Crystal & Space group & Case & Theory & Remark & Result \\
\hline
ZrRhAs & F-43m, no. 216 & - & r²SCAN & - & upper limit of the phonon spectrum 259 cm-1; ωLO,max at Γ 259 cm-1; centroid of the phonon DOS 177 cm-1; equivalent Debye temperature for the first phonon frequency moment 340 K; widest gap in the phonon density of states 0 cm-1; phonon zero-point energy EZP 33.0 meV atom⁻¹ \\
TlTbCdCl6 & P-31c, no. 163 & - & HSE06 & 4f levels left out & calculated band gap 4.65 eV \\
BaGdCuSe2S & Cmcm, no. 63 & - & r2SCAN+rVV10 shifted to the HSE06 gap & - & calculated offset of the absorption onset above the band gap 0.74 eV; threshold energy for direct absorption of 10 per micrometer 3.37 eV; direct absorption coefficient at 589 nm 0.00 per μm; theoretical maximum power conversion efficiency of a 0.5 μm thick solar cell from direct absorption 7.8 % \\
HgZnS2 & Pna2_1, no. 33 & - & r²SCAN & - & effective LO phonon energy ħω_LO 27 meV \\
CoSc2O4 & Fd-3m, no. 227 & - & r2SCAN+U & - & isochoric specific heat capacity (298 K) 0.633 J/g·K \\
LaMnSbO6 & P312, no. 149 & biaxial ε∥ = -1%, (0001) plane & HSE06 & - & calculated band gap 4.19 eV \\
Ru2NiPt8Au & Pmm2 & 2 + 2 superlattice & PBEsol & - & D(E) averaged from about 0.4 eV below to about 0.4 eV above EF 1.480 states/eV per atom; spin polarisation in the vicinity of the Fermi level -6.88 %; largest on-site spin moment 0.705 Bohr magnetons \\
film of Pnma LaAsTe(101) on Fm-3m NaBr(100) & - & - & r2SCAN+rVV10 with HSE06 band edges & - & VBM of LaAsTe relative to NaBr 3.16 eV; CBM of LaAsTe relative to NaBr -1.72 eV \\
LuSc2InN4 & P2/m, no. 10 & - & PBEsol & - & mass density 7.516 g/cm^3; mean distance to the closest neighbouring atom 2.261 Å; unit-cell parameter a 5.597 Å; cell length b 3.248 Å; c-axis lattice parameter 5.633 Å; interaxial angle β in the conventional cell 109.9 deg \\
Pd9CuIn2 & P4/mmm, no. 123 & neutral In_Pd defect (site 1 of 4), 24-atom supercell & r²SCAN & - & D(E) averaged from about 0.4 eV below to about 0.4 eV above EF 0.684 states/eV per atom \\
NbPdPt6 & Fmmm, no. 69 & - & r²SCAN & - & optical dielectric constant (real part, 633 nm) -10; absorptive part ε2 of the complex permittivity for 633 nm light 33 \\
AlH2SBr3 & P21 & - & r2SCAN+rVV10 & - & calculated lowest direct bandgap 4.82 eV \\
Ba2LaO3 & Immm, no. 71 & - & r²SCAN & - & rms displacement of Ba along the a axis at 298 K 0.087 Å; square root of the b-axis mean-square displacement of Ba at 298 K 0.082 Å; root-mean-square displacement of barium along the c axis at 298 K 0.090 Å; rms displacement of La along the a axis at 298 K 0.069 Å; square root of the b-axis mean-square displacement of La at 298 K 0.103 Å; root-mean-square displacement of lanthanum along the c axis at 298 K 0.082 Å \\
KNiSnS3 & P2_1/m, no. 11 & - & r²SCAN & - & volume per atom 23.6 Å³ per atom \\
PtO(SeO4) & P2_1/c, no. 14 & - & r2SCAN+rVV10 & - & calculated lowest direct bandgap 2.24 eV \\
SrS2 & I4/mcm, no. 140 & - & rSCAN & - & calculated smallest direct gap 2.467 eV \\